Calculated properties

HSE06+D3 predicts that Lu2TeS2 in Immm has an enthalpy of formation of -2.03 eV per atom.
PBEsol predicts that a (110)-oriented film of PbPtHf (t ≈ 11 Å, outermost Pb atoms replaced with Si) has a mean NN distance of 2.634 Å, a vertical height h between the lowest and highest atoms of 8.820 Å and a substituent–host NN distance in the slab of 2.501 Å.
r2SCAN+U+rVV10 shifted to the HSE06 gap gives monoclinic MnN2H6Br2 in C2/m, no. 12 a refractive index in the long-wavelength limit of 1.75, an ε_inf of 3.07, a refractive index at 589 nm of 1.78, an optical anisotropy Δn in the long-wavelength limit of 0.094, a birefringence Δn at 589 nm of 0.102 and an Abbe number (ν_d) of 36.
MACE-MPA-0 (machine-learned potential) gives Fe5Pt4Ni in Pmmm an incompressibility of 195 GPa.
r²SCAN gives monoclinic NbAlO4 (600 K) a median MFP of heat-carrying phonons of 29 nm, a median heat-carrier speed of 4.0 km/s and a median τ_ph (heat carriers) of 5.9 ps.
r²SCAN gives a (311)-oriented cubic AuNa surface in Fm-3m, no. 225 (remark: perhaps lowered by a distortion) a surface energy per unit area of 0.13 J/m^2.
r²SCAN predicts that electron self-trapping in monoclinic Sc2Se2S in C2/m, no. 12 (remark: no self-trapped carrier was found) has an energy gain of the trapped state over the delocalized state of 0.00 eV.
r²SCAN gives monoclinic V5KS8 in Cm, no. 8 (600 K) a median speed of the phonons responsible for heat conduction along the hardest heat-flow direction of 2.1 km/s and a median τ_ph (heat carriers, lowest-κ direction) of 7.8 ps.
r²SCAN gives orthorhombic AlWGe in F222, no. 22 an unscreened Drude plasma energy of 3.34 eV, a lowest bare plasma energy over all polarisations of 3.10 eV, a lowest plasmon energy ħω_pl of 20.21 eV, a solar absorptance α_s (opaque) of 53 %, a daylight transmission at 10 nm thickness of 20 % and a hyperbolic window width of 0.00 eV.
LAK gives monoclinic PbBa2TeO6 in C2/m, no. 12 a directionally averaged hole effective mass (harmonic mean) of 0.869 mₑ.
r2SCAN+U predicts that monoclinic TiMn7Ca4Sr4O24 in Cm, no. 8 has a magnetization of 0.081 T.
r²SCAN predicts that tetragonal GaMg4Ca5 in P4/mmm, no. 123 has a reflectivity at 450 nm of 56 %, a reflectivity at 550 nm of 59 %, a reflectivity at 633 nm of 64 % and a reflectivity at 650 nm of 64 %.